Calculated properties

Crystal, Space group, Functional, Remark, Result
rhombohedral Ti2Nb3Co4CuGe5, R3m, DFT-r2SCAN, -, net moment per formula unit 0.00 μB
tetragonal Ba2PdO4, I4/mmm, DFT-r2SCAN, the magnetic order is undecided, net moment 0.16 μB/formula unit
hexagonal chromium(II) sulfide, P63/mmc, DFT-HSE06, not the ground state, total magnetic moment 3.24 μB per formula unit
orthorhombic MnFe2Ni3, Pmmm, DFT-PBE, another spin order may be lower, magnetic moment per formula unit 8.35 μB
tetragonal Ti4TcSi3, I4/mcm, DFT-r2SCAN, -, net moment per formula unit 0.00 μB
CdZn2F6, P42/mnm, DFT-r2SCAN, -, net magnetic moment 0.00 μB per formula unit
tetragonal PrCu9Cd2, P4/mbm, DFT-r2SCAN, another spin order may be lower, net moment 2.41 μB per formula unit
orthorhombic PuAl2, Cmmm, MS1, -, total magnetic moment 0.00 μB/formula unit
CoAg3Cu2, C2/m, OFR2, another spin order may be lower, net magnetic moment 1.68 μB/formula unit
Sc4MnCu3, Pmmm, N12, another spin order may be lower, magnetic moment per formula unit 2.18 μB
cubic BaCaRuGaO6, F-43m, SCAN, not the ground state, net magnetic moment per formula unit 3.0 μB
BeCr2O4, Pnma, DFT-r2SCAN, -, total magnetic moment per formula unit 0.00 μB
FeCoNi, Imm2, BLYP, -, total magnetic moment 4.95 μB per formula unit
orthorhombic barium titanium sulfide, Cmc21, r²SCAN+rVV10, -, total spin moment per formula unit 0.00 μB
tetragonal BaCdAsH, P4/nmm, r²SCAN+rVV10, -, net magnetic moment 0.00 μB/formula unit
rhombohedral KFeF6, R-3, DFT-r2SCAN, another spin order may be lower, magnetic moment per formula unit 3.00 μB